First-principles data

We ran r2SCAN on orthorhombic V<sub>5</sub>Ru [Cmmm] and found that its bulk modulus −V(∂P/∂V) is 212 GPa. When monoclinic CaPt<sub>2</sub>Al<sub>3</sub> [C2/m] is calculated with r2SCAN, the absorptive part of the interband relative permittivity at 3 eV is 6.0 and the absorptive part of the interband relative permittivity at 5 eV is 6.6. When monolayer TiS<sub>3</sub> supported on Pt(110) is calculated with r²SCAN+rVV10 (remark: the sheet didn't stay whole), the unrelaxed work of adhesion is 2.127 J/m^2, the interface distance d is 2.071 Å, the WF of the contact is 5.295 eV and the vacuum-level shift ΔE<sub>vac</sub> upon sheet adsorption is -0.320 eV. We ran a learned potential on amorphous Si-Y-Ta-O (cation ratio Si:Y:Ta = 70:24:6) and found that its mass density (ρ) is 3.225 g/cm3, its atomic density is 68.593 atoms/nm³ and its average cation CN is 4.624.